Computed values

DFT-r2SCAN gives Ta2O5 (I-4) a net magnetic moment μ of 0.0 μ_B/atom.
DFT-PBE predicts that CaTe2 (Pa-3) has a net magnetic moment μ of 0.0 μ_B/atom.
DFT-r2SCAN predicts that SnGeF₆ (P3, No. 143) has a net magnetic moment μ of 0.0 μ_B/atom.
DFT-r2SCAN predicts that KNaMgTiO₄ (I4̄, No. 82) has a net magnetic moment μ of 0.0 μ_B/atom.